Computed values

Gd3RuO7 in Cmcm, (001) face, top layer a half layer of O, then a half layer of GdRu, a half layer of O and Gd2O3, from the bulk band edges by r2SCAN => surface electron affinity 4.27 eV
FrAuBr4 in P2_1/c by r2SCAN+rVV10 => nearest neighbours (Au–Br) 2.44 Å, nearest neighbours (Fr–Br) 3.67 Å